First-principles data

Pd4Te (#114) | r²SCAN | cell volume V: 171.7 Å³ | number of formula units Z: 2